DFT results

- Ba7Sr2Al6O18 (space group #58), temperature: 600: r2SCAN meta-GGA fractional four-phonon contribution to the inverse lifetime of heat-carrying phonons at 600 K from Boltzmann transport theory at the r2SCAN level 18.0 %, phonon MFP at 50% of cumulative κL at 600 K from the Boltzmann transport equation with r2SCAN 11.7 nm